First-principles data

formula & symmetry & functional & Fe–Fe nearest-neighbor distance [Å] & nearest-neighbour Fe–Sn distance [Å] & Sn–Sn nearest-neighbor distance [Å] \\
\hline
Fe₃Sn₇ & Im3̄m & r²SCAN & 2.58 & 2.69 & 2.87 \\